Within HSE06 hybrid DFT, InGaB2Sb4 (Amm2) is found to have a unit cell volume of 389.4 Å³ and a number of formula units Z of 2. Within r2SCAN meta-GGA, SrLaN3 (Cmcm) is found to have a unit cell volume (Z = 4) of 344.6 Å³ and a volume per atom of 17.23 Å³. Within r2SCAN meta-GGA, RbTlAu2I4 (I222) is found to have a unit cell volume (Z = 2) of 653.1 Å³ and a volume per atom of 40.82 Å³. Within DFT (PBEsol), CsTlRuBr6 (P42/mmc) is found to have a unit cell volume (18 atoms) of 540.8 Å³. Within DFT (PBE), RaPd2 (Fd-3m) is found to have a unit cell volume of 554.2 Å³ and a number of atoms in the cell of 24. MgZn3S4 (P-43m) was studied in r2SCAN meta-GGA, where its unit cell volume equals 162.6 Å³ and its number of formula units Z equals 1. CdGe11Te12 (P3m1) was studied in r²SCAN+D4, where its unit cell volume equals 673.4 Å³ and its number of atoms in the cell equals 24. Within MACE-MPA-0 (machine-learned potential), GaAlSb2 (Cm) (remark: doubtful: it relaxed to a cell whose proportions differ from the given one's by over 8%) is found to have a unit cell volume of 193.0 Å³ and a number of atoms in the cell of 8. Within r²SCAN+rVV10, Ge-I is found to have a unit cell volume of 180.6 Å³, a number of atoms in the cell of 8 and a volume per atom of 22.58 Å³. Within DFT (PBEsol), Co5PdAl6 (Cmmm) is found to have a unit cell volume (Z = 2) of 282.3 Å³. Within DFT (PBE), KMnSb (P4/nmm) is found to have a unit cell volume (6 atoms) of 175.7 Å³ and a volume per atom of 29.28 Å³. Ag16CuHg7Si8O32 (P2) was studied in r2SCAN meta-GGA, where its unit cell volume equals 899.2 Å³ and its number of formula units Z equals 1. Within HSE06+D3, AlOF (P21/c) is found to have a unit cell volume (12 atoms) of 125.2 Å³. ScNi4In (F-43m) was studied in PET-OMat-S (machine-learned potential), where its unit cell volume equals 327.1 Å³, its number of formula units Z equals 4 and its volume per atom equals 13.63 Å³. Within SevenNet-l3i5 (machine-learned potential), Ba7Al3O2 (Cmmm) is found to have a unit cell volume of 804.0 Å³, a number of formula units Z of 2 and a volume per atom of 33.50 Å³. Within GFN1-xTB (tight binding), SnSi4Ge5 (R3m) is found to have a unit cell volume (hexagonal axes, 30 atoms) of 720.4 Å³. CsInZnSe2 (Cmme) was studied in DFT (PBEsol), where its unit cell volume equals 651.4 Å³, its number of formula units Z equals 4 and its volume per atom equals 32.57 Å³. rocksalt TiN (Fm-3m) was studied in DFT-LDA, where its unit cell volume (8 atoms) equals 73.28 Å³. Within DFT (PBEsol), Ir2PtMn (Pmmm) is found to have a unit cell volume (4 atoms) of 54.75 Å³ and a volume per atom of 13.69 Å³. Ru2Pt (R32) was studied in r2SCAN meta-GGA, where its unit cell volume (hexagonal axes, 18 atoms) equals 253.3 Å³. SrBiFeTiO6 (P21) was studied in r²SCAN+U, where its unit cell volume (20 atoms) equals 244.6 Å³. Within PET-OMat-S (machine-learned potential), AlIn3Ga2Te6 (Cm) is found to have a unit cell volume of 689.8 Å³ and a number of formula units Z of 2. Within r²SCAN+rVV10, NaAgIn2S4 (I-4) is found to have a unit cell volume of 403.5 Å³ and a number of atoms in the cell of 16. Within MACE-MPA-0 (machine-learned potential), Cs4Cu2AuAg (Pmm2) is found to have a unit cell volume (8 atoms) of 344.8 Å³.